cubic Zr4Rh7Si6 [Im-3m] by r²SCAN => absorption cross section per particle volume (C_abs/V) for a small sphere immersed in water, 400 to 700 nm 10 μm²/μm³, absorption cross section per particle volume (C_abs/V) for a small sphere immersed in water, 700 to 1350 nm 2.3 μm²/μm³
triclinic PdSe2S2 [P-1] by r²SCAN => absorption cross section per particle volume (C_abs/V) for a small sphere immersed in water, 400 to 700 nm 27 μm²/μm³, absorption cross section per particle volume (C_abs/V) for a small sphere immersed in water, 700 to 1350 nm 7.8 μm²/μm³
tetragonal Hf2CrRh [P4/mmm] by r²SCAN => absorption cross section per particle volume (C_abs/V) for a small sphere immersed in water, 400 to 700 nm 14 μm²/μm³, absorption cross section per particle volume (C_abs/V) for a small sphere immersed in water, 700 to 1350 nm 5.1 μm²/μm³
Sr3Pd4Al4 [Immm] by r²SCAN => absorption cross section per particle volume (C_abs/V) for a small sphere immersed in water, 400 to 700 nm 25 μm²/μm³, absorption cross section per particle volume (C_abs/V) for a small sphere immersed in water, 700 to 1350 nm 6.2 μm²/μm³
cubic ScMgZrZn [F-43m] by r²SCAN => absorption cross section per particle volume (C_abs/V) for a small sphere immersed in water, 400 to 700 nm 17 μm²/μm³, absorption cross section per particle volume (C_abs/V) for a small sphere immersed in water, 700 to 1350 nm 5.5 μm²/μm³
rhombohedral La5Y3P8 [R-3m] by r²SCAN+rVV10 => absorption cross section per particle volume (C_abs/V) for a small sphere immersed in water, 400 to 700 nm 11 μm²/μm³, absorption cross section per particle volume (C_abs/V) for a small sphere immersed in water, 700 to 1350 nm 4.6 μm²/μm³
hexagonal TiIrGe [P-62c] by r²SCAN => absorption cross section per particle volume (C_abs/V) for a small sphere immersed in water, 400 to 700 nm 8.5 μm²/μm³, absorption cross section per particle volume (C_abs/V) for a small sphere immersed in water, 700 to 1350 nm 2.7 μm²/μm³
tetragonal Ca2Pd5P2 [P4/mmm] by r²SCAN => absorption cross section per particle volume (C_abs/V) for a small sphere immersed in water, 400 to 700 nm 20 μm²/μm³, absorption cross section per particle volume (C_abs/V) for a small sphere immersed in water, 700 to 1350 nm 3.9 μm²/μm³
monoclinic Ta2VC2 [C2/m] by r²SCAN => absorption cross section per particle volume (C_abs/V) for a small sphere immersed in water, 400 to 700 nm 13 μm²/μm³, absorption cross section per particle volume (C_abs/V) for a small sphere immersed in water, 700 to 1350 nm 5.2 μm²/μm³
Ce2IrIn8 [P4/mmm] by r²SCAN => absorption cross section per particle volume (C_abs/V) for a small sphere immersed in water, 400 to 700 nm 17 μm²/μm³, absorption cross section per particle volume (C_abs/V) for a small sphere immersed in water, 700 to 1350 nm 4.5 μm²/μm³
ε-hafnium(II) hydride [I4/mmm] by r²SCAN => absorption cross section per particle volume (C_abs/V) for a small sphere immersed in water, 400 to 700 nm 17 μm²/μm³, absorption cross section per particle volume (C_abs/V) for a small sphere immersed in water, 700 to 1350 nm 5.9 μm²/μm³
Sr2Ag5In5 [Pmmm] by r²SCAN => absorption cross section per particle volume (C_abs/V) for a small sphere immersed in water, 400 to 700 nm 19 μm²/μm³, absorption cross section per particle volume (C_abs/V) for a small sphere immersed in water, 700 to 1350 nm 5.4 μm²/μm³
orthorhombic Ru3RhGa4 [Pmmm] by r²SCAN => absorption cross section per particle volume (C_abs/V) for a small sphere immersed in water, 400 to 700 nm 17 μm²/μm³, absorption cross section per particle volume (C_abs/V) for a small sphere immersed in water, 700 to 1350 nm 10 μm²/μm³
cubic CaRhZn4 [F-43m] by r²SCAN => absorption cross section per particle volume (C_abs/V) for a small sphere immersed in water, 400 to 700 nm 14 μm²/μm³, absorption cross section per particle volume (C_abs/V) for a small sphere immersed in water, 700 to 1350 nm 6.6 μm²/μm³
Mg2Pd3Sn2 [R3m] by r²SCAN => absorption cross section per particle volume (C_abs/V) for a small sphere immersed in water, 400 to 700 nm 32 μm²/μm³, absorption cross section per particle volume (C_abs/V) for a small sphere immersed in water, 700 to 1350 nm 4.0 μm²/μm³
orthorhombic LaSn4 [Imma] by r²SCAN => absorption cross section per particle volume (C_abs/V) for a small sphere immersed in water, 400 to 700 nm 12 μm²/μm³, absorption cross section per particle volume (C_abs/V) for a small sphere immersed in water, 700 to 1350 nm 2.6 μm²/μm³
monoclinic BaAu2SbAs [P21/m] by r²SCAN+rVV10 => absorption cross section per particle volume (C_abs/V) for a small sphere immersed in water, 400 to 700 nm 16 μm²/μm³, absorption cross section per particle volume (C_abs/V) for a small sphere immersed in water, 700 to 1350 nm 9.5 μm²/μm³
orthorhombic Ca3Pt [Cmcm] by r²SCAN+rVV10 => absorption cross section per particle volume (C_abs/V) for a small sphere immersed in water, 400 to 700 nm 47 μm²/μm³, absorption cross section per particle volume (C_abs/V) for a small sphere immersed in water, 700 to 1350 nm 6.6 μm²/μm³
tetragonal Lu3Ru2Cu [P4/mmm] by r²SCAN => absorption cross section per particle volume (C_abs/V) for a small sphere immersed in water, 400 to 700 nm 21 μm²/μm³, absorption cross section per particle volume (C_abs/V) for a small sphere immersed in water, 700 to 1350 nm 6.3 μm²/μm³
monoclinic La3Al2Si4 [C2/m] by r²SCAN => absorption cross section per particle volume (C_abs/V) for a small sphere immersed in water, 400 to 700 nm 20 μm²/μm³, absorption cross section per particle volume (C_abs/V) for a small sphere immersed in water, 700 to 1350 nm 4.9 μm²/μm³
Sr3Ag7Ga2 [R-3m] by r²SCAN => absorption cross section per particle volume (C_abs/V) for a small sphere immersed in water, 400 to 700 nm 31 μm²/μm³, absorption cross section per particle volume (C_abs/V) for a small sphere immersed in water, 700 to 1350 nm 3.8 μm²/μm³
tetragonal RuSn2 [I4/mcm] by r²SCAN => absorption cross section per particle volume (C_abs/V) for a small sphere immersed in water, 400 to 700 nm 14 μm²/μm³, absorption cross section per particle volume (C_abs/V) for a small sphere immersed in water, 700 to 1350 nm 6.1 μm²/μm³
monoclinic palladium diselenide (PdSe2) [C2/m] by r²SCAN => absorption cross section per particle volume (C_abs/V) for a small sphere immersed in water, 400 to 700 nm 18 μm²/μm³, absorption cross section per particle volume (C_abs/V) for a small sphere immersed in water, 700 to 1350 nm 5.8 μm²/μm³
tetragonal Hf4ZnGa11 [P4mm] by r²SCAN => absorption cross section per particle volume (C_abs/V) for a small sphere immersed in water, 400 to 700 nm 8.3 μm²/μm³, absorption cross section per particle volume (C_abs/V) for a small sphere immersed in water, 700 to 1350 nm 3.6 μm²/μm³
tetragonal Ba2ZnGa4Ge3 [P-4m2] by r²SCAN => absorption cross section per particle volume (C_abs/V) for a small sphere immersed in water, 400 to 700 nm 12 μm²/μm³, absorption cross section per particle volume (C_abs/V) for a small sphere immersed in water, 700 to 1350 nm 3.9 μm²/μm³
cubic MgAg7 [Fm-3m] by r²SCAN => absorption cross section per particle volume (C_abs/V) for a small sphere immersed in water, 400 to 700 nm 48 μm²/μm³, absorption cross section per particle volume (C_abs/V) for a small sphere immersed in water, 700 to 1350 nm 0.53 μm²/μm³
tetragonal MgAg5Ga [P4/mmm] by r²SCAN => absorption cross section per particle volume (C_abs/V) for a small sphere immersed in water, 400 to 700 nm 18 μm²/μm³, absorption cross section per particle volume (C_abs/V) for a small sphere immersed in water, 700 to 1350 nm 1.9 μm²/μm³
La2PdZn4Ge3 [P-4m2] by r²SCAN => absorption cross section per particle volume (C_abs/V) for a small sphere immersed in water, 400 to 700 nm 12 μm²/μm³, absorption cross section per particle volume (C_abs/V) for a small sphere immersed in water, 700 to 1350 nm 4.7 μm²/μm³
Co2RhSi2 [P4/mbm] by r²SCAN => absorption cross section per particle volume (C_abs/V) for a small sphere immersed in water, 400 to 700 nm 16 μm²/μm³, absorption cross section per particle volume (C_abs/V) for a small sphere immersed in water, 700 to 1350 nm 8.0 μm²/μm³
tetragonal Ti2IrB2 [P4/mbm] by r²SCAN => absorption cross section per particle volume (C_abs/V) for a small sphere immersed in water, 400 to 700 nm 13 μm²/μm³, absorption cross section per particle volume (C_abs/V) for a small sphere immersed in water, 700 to 1350 nm 3.4 μm²/μm³
tetragonal LaRuAl4Ge2 [P4/mmm] by r²SCAN => absorption cross section per particle volume (C_abs/V) for a small sphere immersed in water, 400 to 700 nm 13 μm²/μm³, absorption cross section per particle volume (C_abs/V) for a small sphere immersed in water, 700 to 1350 nm 4.3 μm²/μm³
monoclinic La6Si2SbTe3 [C2/m] by r²SCAN+rVV10 => absorption cross section per particle volume (C_abs/V) for a small sphere immersed in water, 400 to 700 nm 12 μm²/μm³, absorption cross section per particle volume (C_abs/V) for a small sphere immersed in water, 700 to 1350 nm 5.7 μm²/μm³